Formula; Symmetry; Case; Functional; Result
In4 Ir1 Pd1 Sr2; Amm2, No. 38; -; DFT (r2SCAN); "elastic constant C44 26.7 GPa; elastic constant C55 28.2 GPa; elastic constant C66 53.1 GPa"
As1 Mg1 Na1 O4; I-4, No. 82; -; hybrid DFT (HSE06); heat of formation -2.02 eV/atom
Hf5 Ti1; P-62m, No. 189; -; DFT (r2SCAN); number of interstitial electrons per formula unit 0.02
Cl8 Na1 Rb1 Y2; P2/m, No. 10; -; r2SCAN+rVV10; computed smallest valence-to-conduction band separation at the same k-point 4.64 eV
Co1 Sr1 Zn3; Pm-3m, No. 221; -; DFT (r2SCAN); "EFG V_zz (Sr) 0.00 ×10²¹ V/m²; EFG V_zz (Co) 0.00 ×10²¹ V/m²; EFG V_zz (Zn) -9.43 ×10²¹ V/m²; electric field gradient asymmetry η at the zinc nucleus 0.00; Zn quadrupolar coupling constant C_Q (absolute value) 27.8 MHz; highest zero-field quadrupole resonance frequency of the Zn nuclei 8.35 MHz"
Ni1 O1 S1 Zn1; P63mc, No. 186; -; DFT (r2SCAN); "n(S 3p) per atom summed over filled states 5.1; S 3p-band center vs. VBM (occupied states) -3.32 eV"
InGaO3(10-12) (P63/mmc) on ScPtSb(110) (F-43m); -; -; r2SCAN+rVV10 with HSE06 band edges; "valence-band edge of InGaO3 above that of ScPtSb -3.92 eV; conduction-band edge of InGaO3 above that of ScPtSb -1.40 eV"
Al1 B4 N5; I-4m2, No. 119; -0.5% biaxial strain parallel to (100); DFT (r2SCAN); average volume per atom 6.7 Å3/atom